First-principles data

| Crystal | Space group | Method | Result |
|---|---|---|---|
| monoclinic CaO$_{8}$P$_{2}$Ti | C2/m | DFT-PBEsol | conventional cell volume 292.7 Å³; number of atoms in the cell 24 |
| triclinic CaMo$_{6}$Na$_{2}$Se$_{8}$ | P1 | DFT-r2SCAN | conventional cell volume (17 atoms) 374.3 Å³ |